Calculated properties

Compound, Symmetry, System, Method, Calculated smallest direct gap [eV]
FeOCl, Pmmn, on the r2SCAN+U+rVV10 structure, r²SCANh, 2.53
Rb₂TeS, #160, -, r²SCAN+rVV10, 1.12